Computed values

r2SCAN+rVV10 predicts that I4/m Ti5Te4(100) on Pn-3m Cu2O(110) has a minimum atom–atom distance between film and substrate of 2.00 angstrom and an interface dipole Δ of -0.184 eV.
r2SCAN+rVV10 gives melt-quenched amorphous La34Al6O60 (remark: a learned potential made the glass; this method failed its lab check; its conductivities tend to be low) a κAF(600 K) of 0.776 W/m·K.
r2SCAN predicts that the (1 0 1) face of Al2P4Sr3 [C2/c, #15] (terminated by Al over P) has a displacement of surface aluminum atoms away from the middle of the slab of -0.68 angstrom.
r2SCAN+rVV10 with HSE06 band edges predicts that 1L MoSe2/ZrTe2 (remark: this method failed a lab check: a barrier's change between two contacts, against spectra) has a Schottky barrier to the conduction band of 1.158 eV and a Schottky barrier to the valence band of 0.647 eV.
PBEsol+DMFT gives HfO6TaV2 [R3, #146] (at the lattice parameters of TiTaV2O6) a maximum long-time d-shell magnetic moment in the paramagnetic phase of 2.627 μ_B and a largest instantaneous d-shell moment m_inst of 2.796 μ_B.
r2SCAN gives indium orthovanadate [P-1, #2] an E_hull (compound itself excluded from the hull) of 54 meV/atom.
r2SCAN+D4 predicts that 3R-tantalum carbosulfide [R-3m, #166] has a shear modulus of 44 GPa and a Young's modulus of elasticity of 110 GPa.
HSE06+SOC predicts that the junction between In0.125Ga0.875N and GaN grown on ZnO(0001) has a conduction-band edge of the second layer above that of the first layer of 0.295 eV, a calculated band gap Eg of the first layer of 2.685 eV and a calculated band gap Eg of the second layer of 3.036 eV.